DFT results

Task: estimate the r2SCAN meta-GGA result for La$_2$Ni$_4$ZnSi$_3$ (P-4m2).
Answer: average La Bader charge 1.52 e, average Ni Bader charge -0.59 e, average Zn Bader charge 0.07 e and average Si Bader charge -0.26 e

Q: What does r2SCAN meta-GGA give for Sr$_2$PtGa$_2$ (C2/m)?
A: The average Sr Bader charge is 1.35 e, the average Pt Bader charge is -1.55 e and the average Ga Bader charge is -0.57 e.

Q: What does r2SCAN meta-GGA give for Sr$_4$Pd$_5$P$_5$ (Cmcm)?
A: The average Sr Bader charge is 1.43 e, the average Pd Bader charge is -0.42 e and the average P Bader charge is -0.72 e.

Q: What does r2SCAN+rVV10 give for Rb$_2$Ti$_2$Se$_5$ (C2/c)?
A: The average Rb Bader charge is 0.80 e, the average Ti Bader charge is 1.71 e and the average Se Bader charge is -1.00 e.

Task: estimate the r2SCAN+rVV10 result for CsCdAlSb$_2$ (Cmme).
Answer: average Cs Bader charge 0.77 e, average Cd Bader charge 0.20 e, average Al Bader charge 1.68 e and average Sb Bader charge -1.32 e

Task: estimate the r2SCAN meta-GGA result for Ag2ZnZr2F14 (C2/m).
Answer: average Ag Bader charge 1.33 e, average Zn Bader charge 1.57 e, average Zr Bader charge 2.91 e and average F Bader charge -0.72 e

Task: estimate the r2SCAN+U+rVV10 result for WI$_2$Cl$_2$ (Cmmm).
Answer: average W Bader charge 1.69 e, average I Bader charge -0.27 e and average Cl Bader charge -0.58 e

Q: What does r2SCAN meta-GGA give for KIn5S8 (C2/m)?
A: The average K Bader charge is 0.86 e, the average In Bader charge is 1.42 e and the average S Bader charge is -1.00 e.

Q: What does r2SCAN meta-GGA give for K$_3$RhO$_3$ (P-1)?
A: The average K Bader charge is 0.82 e, the average Rh Bader charge is 0.84 e and the average O Bader charge is -1.10 e.

Q: What does r2SCAN meta-GGA give for Ba$_3$Zn$_8$ (Immm)?
A: The average Ba Bader charge is 1.18 e and the average Zn Bader charge is -0.44 e.

Q: What does r2SCAN meta-GGA give for NaPb$_2$IrO$_6$ (R3)?
A: The average Na Bader charge is 0.88 e, the average Pb Bader charge is 1.65 e, the average Ir Bader charge is 2.11 e and the average O Bader charge is -1.05 e.

Q: What does r2SCAN meta-GGA give for Ni$_2$Zn (Pnma)?
A: The average Ni Bader charge is -0.14 e and the average Zn Bader charge is 0.27 e.

Q: What does r2SCAN+rVV10 give for KCrSnTe$_3$ (P2$_1$/m)?
A: The average K Bader charge is 0.78 e, the average Cr Bader charge is 1.05 e, the average Sn Bader charge is 0.57 e and the average Te Bader charge is -0.80 e.

Q: What does r2SCAN meta-GGA give for HfTiN (C2/m)?
A: The average Hf Bader charge is 0.76 e, the average Ti Bader charge is 1.16 e and the average N Bader charge is -1.93 e.

Q: What does r2SCAN meta-GGA give for Cu3Au-type PtCu$_3$?
A: The average Pt Bader charge is -0.69 e and the average Cu Bader charge is 0.23 e.

Task: estimate the r2SCAN meta-GGA result for MgVRh$_2$ (P4/mmm).
Answer: average Mg Bader charge 1.58 e, average V Bader charge 1.20 e and average Rh Bader charge -1.39 e

Task: estimate the r2SCAN meta-GGA result for MnNi$_6$Rh$_2$ (C2/m).
Answer: average Mn Bader charge 0.77 e, average Ni Bader charge 0.02 e and average Rh Bader charge -0.43 e

Q: What does r2SCAN meta-GGA give for BaSr$_2$OsO$_6$(O$_2$) (P2/m)?
A: The average Ba Bader charge is 1.63 e, the average Sr Bader charge is 1.64 e, the average Os Bader charge is 2.90 e and the average O Bader charge is -0.98 e.

Task: estimate the r2SCAN+U result for BiMnGaO5 (Pbam).
Answer: average Bi Bader charge 2.04 e, average Mn Bader charge 2.01 e, average Ga Bader charge 1.98 e and average O Bader charge -1.21 e

Q: What does r2SCAN+U give for SCBO (I-42m)?
A: The average Sr Bader charge is 1.69 e, the average Cu Bader charge is 1.19 e, the average B Bader charge is 2.41 e and the average O Bader charge is -1.48 e.

Task: estimate the r2SCAN+U+rVV10 result for RbVI$_3$ (P6$_3$cm).
Answer: average Rb Bader charge 0.86 e, average V Bader charge 1.22 e and average I Bader charge -0.69 e

Q: What does r2SCAN meta-GGA give for Y4SnAsS2 (Imma)?
A: The average Y Bader charge is 1.76 e, the average Sn Bader charge is -1.91 e, the average As Bader charge is -1.91 e and the average S Bader charge is -1.60 e.

Q: What does r2SCAN meta-GGA give for Y$_3$Pd$_4$In$_4$ (Immm)?
A: The average Y Bader charge is 1.71 e, the average Pd Bader charge is -1.33 e and the average In Bader charge is 0.05 e.

Q: What does r2SCAN meta-GGA give for WNi (P2$_1$/m)?
A: The average W Bader charge is 0.40 e and the average Ni Bader charge is -0.40 e.

Q: What does r2SCAN+U give for Cu$_3$TiO$_4$ (C2/m)?
A: The average Cu Bader charge is 0.80 e, the average Ti Bader charge is 2.39 e and the average O Bader charge is -1.20 e.

Q: What does r2SCAN meta-GGA give for ScTa$_5$Ru$_6$ (Cmmm)?
A: The average Sc Bader charge is 1.54 e, the average Ta Bader charge is 1.18 e and the average Ru Bader charge is -1.24 e.

Q: What does r2SCAN meta-GGA give for Ba$_2$PdPt$_3$Al$_4$ (P-4m2)?
A: The average Ba Bader charge is 1.25 e, the average Pd Bader charge is -1.39 e, the average Pt Bader charge is -2.55 e and the average Al Bader charge is 1.63 e.

Q: What does r2SCAN meta-GGA give for BaIn$_2$Ga$_2$ (I4/mmm)?
A: The average Ba Bader charge is 1.26 e, the average In Bader charge is -0.29 e and the average Ga Bader charge is -0.35 e.

Task: estimate the r2SCAN+U result for KCr3F9 (Amm2).
Answer: average K Bader charge 0.94 e, average Cr Bader charge 1.95 e and average F Bader charge -0.76 e

Q: What does r2SCAN+rVV10 give for CaBi$_5$ (Cmmm)?
A: The average Ca Bader charge is 1.36 e and the average Bi Bader charge is -0.27 e.

Q: What does r2SCAN meta-GGA give for SrReO$_4$Cl (C2/m)?
A: The average Sr Bader charge is 1.69 e, the average Re Bader charge is 2.97 e, the average O Bader charge is -0.97 e and the average Cl Bader charge is -0.80 e.

Q: What does r2SCAN+U give for BaMgNiF7 (P21/c)?
A: The average Ba Bader charge is 1.77 e, the average Mg Bader charge is 1.79 e, the average Ni Bader charge is 1.75 e and the average F Bader charge is -0.76 e.